Calculated properties

Task: estimate the DFT-HSE06 result for SnBrI [Pnma] (+1.5% biaxial strain in the (001) plane, other dimensions held).
Answer: computed band gap E_g 3.0 eV

Q: What does DFT-r2SCAN give for ScY3C2Te2 [P3m1, #156]?
A: The computed band gap E_g is 0.0 eV.

Q: What does DFT-r2SCAN give for In6Ni3Pr [Pmmn, #59] (remark: 4f levels left out)?
A: The computed band gap E_g is 0.0 eV.

Q: What does G0W0 with spin-orbit coupling give for Ga2ZnGeP4 [P-42m, #111]?
A: The computed band gap E_g is 1.2 eV.